[DFT-r2SCAN] MnF3 (space group Pm-3m, No. 221): heat of formation = -2.84 eV per atom; vs measured: MnF3 (C2/c): formation enthalpy -1071 kJ/mol (298.15 K)
[r²SCAN+D4] MoO3·H2O (space group P1, No. 1): heat of formation = -1.65 eV per atom; vs measured: H2MoO4 (P-1): formation enthalpy -1046 kJ/mol (white form)
[rev-vdW-DF2] SrCuO2 (space group Cmcm, No. 63): heat of formation = -1.88 eV per atom
[DFT-HSE06] ThAg2As2 (space group P63/mmc, No. 194): heat of formation = -0.62 eV per atom
[DFT-r2SCAN] HfNbTc2 (space group Fm-3m, No. 225): heat of formation = -0.49 eV per atom
[DFT-PBEsol] Y2CuO4 (space group Cmce, No. 64): heat of formation = -2.77 eV per atom
[r²SCAN+D4] AgNO3·H2O (space group C2, No. 5): heat of formation = -0.58 eV per atom
[DFT-r2SCAN] Nb2Ni3Al (space group P63/mmc, No. 194): heat of formation = -0.37 eV per atom
[PET-OMAD-S (machine-learned potential)] Pb2ZnTe3 (space group P-3m1, No. 164): heat of formation = -0.28 eV per atom
[DFT-r2SCAN] AlBS3 (space group Cc, No. 9): heat of formation = -0.79 eV per atom
[r²SCAN+U] Cs3NiO2(O2)2 (space group P-1, No. 2): heat of formation = -1.11 eV per atom
[r²SCAN+rVV10] AuGaSe2 (space group Cc, No. 9): heat of formation = -0.41 eV per atom
[DFT-r2SCAN] Ca3GeP (space group Pm-3m, No. 221): heat of formation = -0.69 eV per atom
[r²SCAN+rVV10] RbZnP (space group P63/mmc, No. 194): heat of formation = -0.55 eV per atom
[r²SCAN+D4] C2Se2Cl4 (space group C2/m, No. 12): heat of formation = 0.13 eV per atom
[r²SCAN+U+rVV10] CdCl2-type NiCl2 (space group R-3m, No. 166): heat of formation = -1.04 eV per atom; vs measured: formation enthalpy -305.33 kJ/mol (298.15 K)